First-principles data

crystal, space group, system, functional, remark, result
HfFe6Ge6, P6/mmm, -, r2SCAN, -, √⟨u²⟩ per Cartesian component for Hf at 0 K 0.031 Å; √⟨u²⟩ per Cartesian component for Fe at 0 K 0.039 Å; √⟨u²⟩ per Cartesian component for Ge at 0 K 0.039 Å
zinc manganese oxide (Zn3Mn9O16), "P-4m2, #115", T = 300 K, r²SCAN+U, -, third- to second-order force ratio F3/F2 in percent at classical thermal displacements 16; 4ph percentage of the scattering rate of heat-carrying modes 6; Wigner coherence term as a percentage of total κL 4
tungsten phosphide (WP2), "Cmc2_1, #36", -, HSE06 + spin-orbit coupling, -, Seebeck coefficient along c at zero doping and T = 300 K 12 μV/K; Seebeck coefficient along c at zero doping and T = 600 K 18 μV/K; Seebeck coefficient along c at zero doping and T = 900 K 20 μV/K
potassium lithium strontium iodide (KLiSrI4), "P2_1/m, #11", -, r²SCAN+rVV10, -, distance to the convex hull 31 meV/atom; crystal binding energy relative to isolated atoms 3.16 eV atom⁻¹; crystal density 3.95 g/cc; ΔEf with SOC -1.668 eV atom⁻¹
hexagonal GdInO3(10-10)/cubic GaN(100) interface, -, -, r²SCAN+rVV10, -, work of separation W_sep 3.06 J/m2; shortest nearest-neighbor distance across the interface 1.80 Å; interface dipole barrier -0.25 eV
Ti4FeCo3, I4/mmm, I4/mmm order with 42% unlike pairs, PBEsol, -, electronic density of states near the Fermi level (within about 0.4 eV) 1.001 states/eV per atom; spin polarization ratio near the Fermi energy 16.00 %; max. atomic spin moment ms 0.760 Bohr magnetons; E − E(P4/mmm ordering) 1.732 meV/atom
palladium rhodium oxide (PdRhO4), "P2_1/c, #14", -, r2SCAN, -, magnetic moment at the Rh site 0.44 Bohr magnetons
CV2, P-3m1, "Ge substituting for C, 1 in 9", LDA, doubtful: it includes the strain energy of another functional's geometry, substitutional energy 4.68 eV
SrInBi4, Cmcm, -, r²SCAN+rVV10, -, Sr-site Vzz -2.95 ×10²¹ V/m²; ηQ(Sr) 0.21; magnitude of the Sr quadrupole coupling constant 21.8 MHz; highest NQR transition frequency for Sr 3.61 MHz; In-site Vzz -9.42 ×10²¹ V/m²; ηQ(In) 0.69
titanium manganese carbide (TiMnC), "P-62m, #189", -, r2SCAN, "metallic, and in good metals electrons carry most of the heat", Pugh ratio (K/G) 1.40; longitudinal sound velocity 9.37 km/s; transverse acoustic velocity 5.66 km/s; Debye sound velocity vD 6.26 km/s; Debye temperature θD 878 K; lower limit of lattice thermal conductivity 2.6 W/(m·K)
amorphous Si69Al31 oxynitride with 40% N, -, -, r²SCAN+rVV10, a learned potential made the glass; this method failed its lab check; its conductivities tend to be low, thermal conductivity at 600 K from Allen-Feldman theory 1.53 W/(m·K)
Li2ClF, "P4/nmm, #129", -, r²SCAN shifted to the HSE06 gap, -, photon energy at which the direct absorption coefficient reaches 1 μm⁻¹ 8.08 eV; computed absorption onset relative to the band gap 0.09 eV; photon energy at which the direct absorption coefficient reaches 10 μm⁻¹ 8.41 eV; direct absorption coefficient at 589 nm 0.00 per μm; photovoltaic efficiency limit of a 0.5 μm film from direct optical transitions 0.0 %
TaBa2Se2S2, "I4/mmm, #139", -, r²SCAN+rVV10, -, "normalized volume derivative of the magnetic moment, (V/M)(dM/dV) 1.30; bulk modulus (K) 64.0 GPa"
thallium yttrium telluride (TlYTe2), "R-3m, #166", "temperature: 900, carriers: electrons, doping: 19", "AMSET, without screening, in r²SCAN with spin-orbit coupling", -, electron mobility at 900 K (AMSET) 5 cm²/(V s); Seebeck coefficient calculated with AMSET at 900 K and an electron concentration of 10¹⁹ cm⁻³ -536 μV/K; peak n-type thermoelectric power factor S²σ at 900 K from AMSET 15.8 μW/(cm K²)
Zn3PbSTe3, "R3m, #160", -, MACE-MPA-0 (machine-learned potential), without LO-TO splitting, ω_max(Γ) 236 cm-1
antiferroelectric ZrPbO3, -, Fe substitutional on Zr (FeZr), r²SCAN with HSE06 band edges, further charges may be stable, ZPL energy for hole capture by the -2 charge state 2.79 eV; relaxation energy for hole capture in charge state -2 0.87 eV; mean energy of the phonons coupled to hole capture by a centre of charge -2 63 meV; classical hole capture barrier from the configuration coordinate diagram (initial charge -2) 1.05 eV; vertical emission energy for radiative hole capture by the -2 state 1.92 eV; luminescence band width at 300 K for capture of a hole by the defect with charge -2 0.60 eV
Zn0.5Fe0.5V2O4, "I4_1/a, #88", statistically disordered mixed crystal, r²SCAN+U, -, mean Zn–O NN distance 1.97 Å; mean Fe–O NN distance 2.00 Å
KSn2(PO4)3, R-3, -, r2SCAN, -, bulk modulus (K) 57.1 GPa
silver manganese tin telluride (Ag2MnSnTe4), "I-42m, #121", T = 300 K, r²SCAN+rVV10, -, third- to second-order force ratio F3/F2 in percent at classical thermal displacements 24; 4ph percentage of the scattering rate of heat-carrying modes 33; Wigner coherence term as a percentage of total κL 10
RbYSe2O8, "P-3m1, #164", -, HSE06, -, computed Eg^dir 6.15 eV; computed band gap with SOC 6.08 eV
LaNb2Al4, I4/mmm, -, r2SCAN, -, average net Bader charge per La atom 1.24 e; average net Bader charge per Nb atom 0.09 e; average net Bader charge per Al atom -0.36 e
CrFe5Al2, I4/mmm, -1.2% uniaxial strain along [001], PBEsol, -, a 3.956 Å; cell length c 11.19 Å; crystal density 7.308 g/cc; nearest-neighbor distance averaged over all atoms 2.402 Å; smallest first-neighbour distance of aluminum 2.460 Å; maximum first-shell bond length around aluminum 2.803 Å
Mn-Rh-Ga compound MnRh3Ga2, "P-3m1, #164", -, PBEsol, -, λep (minority spin) 0.09; λtr (minority spin) 0.10
PdV3O9, C2/c, -, HSE06, -, computed band gap 1.62 eV